Computed values

With r²SCAN, we obtain for PaOsSb (F-43m) a G-modulus of 53 GPa and a tensile modulus of 143 GPa. Calculations on CrAsTe (Pca21) with r²SCAN yield an avg. Bader charge (Cr) of 1.02 e, an avg. Bader charge (As) of -0.59 e and an avg. Bader charge (Te) of -0.43 e. With r²SCAN+rVV10, we obtain for MoO2(NO3)2 (P21/c) a linear pressure coefficient of E_g of -79.2 meV/GPa, a computed V(dE_g/dV) of 0.82 eV, a computed hydrostatic deformation potential of the lowest direct gap (dE/d ln V) of 0.82 eV and a hydrostatic bulk modulus of 10.4 GPa. With r²SCAN, we obtain for Mn2Co21B6 (Fm-3m) a Bader volume averaged over Mn sites of 10.6 Å³, a Bader volume averaged over Co sites of 10.3 Å³ and a Bader volume averaged over B sites of 7.4 Å³. Calculations on Y2ThUAs4 (P2/m) with r²SCAN+rVV10 yield an enthalpy of formation of -1.6 eV per atom. With rev-vdW-DF2, we obtain for AsS2 (C2/m) (uniaxially strained by -1% along [010]) a conduction-band effective mass of 0.45 m0. With r²SCAN+rVV10, we obtain for RbCeSeS (R3m) a convex hull distance ΔE_hull of 4 meV per atom, a cohesive energy of 4.81 eV per atom and a mass density of 4.48 g/cm^3. With r²SCAN+rVV10, we obtain for NiSb4Te7 (P-3m1) a computed band gap of 0.0 eV. Calculations on Mg3In2Se6 (P-3m1) with HSE06 yield a computed band gap of 1.5 eV. Calculations on MgSrCu2 (P63/mmc) with PET-OMat-S (machine-learned potential) yield a frequency of the lowest Γ-point optical mode (negative values denote imaginary frequencies) of 43.83 1/cm. With HSE06 + SOC, we obtain for holes in AgMgGaTe3 (Cm) a thermoelectric power at 300 K and a carrier density of 1e+18 cm⁻³ of 475 uV/K, a thermoelectric power at 300 K and a carrier density of 1e+19 cm⁻³ of 286 uV/K, a thermoelectric power at 300 K and a carrier density of 1e+20 cm⁻³ of 132 uV/K and a thermoelectric power at 300 K and a carrier density of 1e+21 cm⁻³ of 23 uV/K. With PBEsol, we obtain for K3ScH2F4 (C2/m) (remark: doubtful: the cell and its end members may not have kept one structure) an alloy formation enthalpy from the C2/m parent compounds K3ScF6 and K3ScH6 of -6.596 meV per atom. With r²SCAN, we obtain for Zn12InAl6 (R-3m) a spectral extent of optical hyperbolicity of 0.00 eV and an avg. Im ε_inter for λ from 800 to 2500 nm of 109. Calculations on MnRh5 (P4/mmm) with r²SCAN yield a mean atomic volume of 14 Å³/atom. With PBEsol, we obtain for Nd4AsTe3 (Cmmm) a mass density of 7.22 g/cm^3, an energy above the convex hull of competing phases of 4 meV per atom and a N(E_F) of 0.44 per eV per atom. Calculations on monoclinic ScAl3N4(010) [wurtzite (11-20)] on a monoclinic niobium pentoxide (100) substrate with r²SCAN+rVV10 yield an ideal work of separation (W_sep) of 2.60 J m-2, a shortest interatomic distance across the interface of 1.83 Å and a dipole potential step across the interface of -2.03 eV. With r²SCAN+U, we obtain for Sr2Co(BO3)2 (0 0 1) (C2/m) (terminated by Sr over 2 O, from the bulk band edges) a surface ionization potential of 4.0 eV. Calculations on Mn2Co5Ga3 (R-3m) with r²SCAN yield a stiffness matrix element C11 of 340 GPa, a stiffness matrix element C12 of 113 GPa, a stiffness matrix element C13 of 87.9 GPa, a stiffness matrix element C33 of 365 GPa, a stiffness matrix element C44 of 81.9 GPa and a stiffness matrix element C14 of -46.7 GPa. With r²SCAN+rVV10 with HSE06 band edges, we obtain for antisite bromine on the sulfur sublattice (Br_S) in LaSbS2Br2 (P21/c) (4e (0.16, 0.07, 0.81)) (remark: further charges may be stable) a N_unpaired (q = +1) of 0.00 and a N_unpaired (q = 0) of 1. With PBEsol, we obtain for MgTe (R3m) (-0.5% (0001) biaxial strain) a frequency of the lowest Γ-point optical mode (negative values denote imaginary frequencies) of 32.65 1/cm, a lattice thermal conductivity at 300 K, averaged over x, y and z of 7.378 W/mK, a κ_L (⊥ c, 300 K) of 7.333 W/mK, a lattice thermal conductivity parallel to c (300 K) of 7.469 W/mK and an orientation-averaged phonon thermal conductivity at 300 K for isotopically pure material of 7.573 W/mK. Calculations on a phosphorus self-interstitial (P_i) in CuAu-ordered In0.5Ga0.5P (growth conditions most conducive to defect formation) with r²SCAN with HSE06 band edges yield a midgap formation energy of 2.69 eV. Calculations on Zr19Te20 (R3m) with PBEsol yield a mass density of 7.71 g/cm^3, an energy above the convex hull of competing phases of 25 meV per atom and a N(E_F) of 0.22 per eV per atom. With r²SCAN+rVV10 with HSE06 band edges, we obtain for the trigonal InSiTe3(0001)/orthorhombic Sr2PdO3(001) interface a VBO (film − the substrate) of 0.21 eV and a CBO (film − the substrate) of -0.95 eV. Calculations on BaBi2O6 (0 1 1) (Fddd) (terminated by O over O and Bi, from the bulk band edges) with r²SCAN yield a surface ionization potential of 7.3 eV.